Simulation summary

## Zn6TiO8 (Fm-3m)
PBEsol+U results
volume of the conventional unit cell: 621.8 Å³
number of formula units Z: 4

## Ti4MnFe (P4/mmm)
r²SCAN results
cell volume V (6 atoms): 88.62 Å³

## AgAl5Se8 (P-42m)
PBEsol results
cell volume V: 339.2 Å³
number of atoms in the cell: 14
volume per atom: 24.23 Å³

## MgIn4Al2SiP8 (P2)
r2SCAN+rVV10 results
conventional cell volume (Z = 1): 365.8 Å³
volume per atom: 22.86 Å³

## stannite CZGSe (I-42m)
LAK results
unit cell volume: 367.2 Å³
number of atoms in the cell: 16

## Hf2TiSe3S3 (P1)
rVV10 results
volume of the conventional unit cell: 209.9 Å³
number of formula units Z: 1

## Li2HgSiO4 (I-42m)
r²SCAN results
unit cell volume (Z = 2): 177.1 Å³

## La2CoIr3Si4 (P-4m2)
r²SCAN results
conventional cell volume (Z = 1): 173.9 Å³
volume per atom: 17.39 Å³

## ordered Mg0.5Cd0.5Te (Fdd2)
r²SCAN results
volume of the conventional unit cell (32 atoms): 1103 Å³

## MgTi2CrIr2Al2 (P-4m2)
r²SCAN results
conventional cell volume (8 atoms): 116.2 Å³

## Hf2Pd3Zn (P4mm)
r²SCAN results
unit cell volume: 100.3 Å³
number of atoms in the cell: 6

## TiMo3S5Te3 (P3m1)
rVV10 results
conventional cell volume: 258.0 Å³
number of formula units Z: 1

## SrNiP (P-6m2)
r²SCAN results
volume of the conventional unit cell (3 atoms): 59.52 Å³
volume per atom: 19.84 Å³

## Ni5Zn6Ga2 (I-43m)
r²SCAN results
volume of the unit cell (52 atoms): 640.6 Å³

## CsLiMoO4 (lithium cesium molybdate) (F-43m)
PBE results
unit cell volume: 618.8 Å³
number of formula units Z: 4

## CeNi (R-3m)
OFR2 results
unit cell volume (hexagonal axes): 102.9 Å³
number of formula units Z: 3
volume per atom: 17.14 Å³

## SnPb3C2Ge2 (Pmm2)
PBEsol results
unit cell volume: 189.8 Å³
number of formula units Z: 1

## bcc vanadium metal
PBE results
cell volume V: 26.90 Å³
number of atoms in the cell: 2

## LiHg2AlSe4 (I-4)
HSE06 results
unit cell volume (16 atoms): 415.2 Å³
volume per atom: 25.95 Å³

## HfTaW2Si2 (Fmm2)
PBEsol results
volume of the conventional unit cell: 370.5 Å³
number of formula units Z: 4

## ScTaO4 (scandium orthotantalate) (P21/c)
PBEsol results
unit-cell volume (Z = 2): 141.4 Å³
volume per atom: 11.79 Å³

## Ag2SiSe3 (Imm2)
r²SCAN results
volume of the unit cell: 295.9 Å³
number of atoms in the cell: 12

## SnSi4Ge2C3 (Cm)
PBEsol results
unit-cell volume: 298.3 Å³
number of atoms in the cell: 20

## TiSi3C4 (Pmm2)
r²SCAN results
cell volume (Z = 1): 88.12 Å³